DFT results

G0W0 with spin-orbit coupling predicts that Sr₃Al₃TaSi₂O₁₄ (P321) has a theoretical band gap E_g of 7.5 eV.